Calculated properties

When Tl₂CdGeSe₄ (I4̄2m, no. 121) is calculated with r2SCAN+rVV10 shifted to the HSE06 gap, the calculated onset above band gap is 1.00 eV, the onset of direct absorption at 10 per μm is 2.40 eV, the direct absorption at 589 nm is 0.80 per μm and the efficiency of an ideal solar cell 0.5 μm thick by direct absorption is 10.4 %.
When KPd2S3 (R-3m) is calculated with r2SCAN shifted to the HSE06 gap, the calculated onset above band gap is 0.04 eV, the onset of direct absorption at 10 per μm is 2.08 eV, the direct absorption at 589 nm is 13 per μm and the efficiency of an ideal solar cell 0.5 μm thick by direct absorption is 25.7 %.
We ran r2SCAN shifted to the HSE06 gap on CaBiRuO₆ (P3̄1c, no. 163) and found that its calculated onset above band gap is 0.19 eV, its onset of direct absorption at 10 per μm is 2.36 eV, its direct absorption at 589 nm is 0.00 per μm and its efficiency of an ideal solar cell 0.5 μm thick by direct absorption is 16.7 %.
When Rb2Ni2PtS4 (Fmmm) is calculated with r2SCAN shifted to the HSE06 gap, the calculated onset above band gap is 0.14 eV, the onset of direct absorption at 10 per μm is 2.49 eV, the direct absorption at 589 nm is 0.00 per μm and the efficiency of an ideal solar cell 0.5 μm thick by direct absorption is 13.8 %.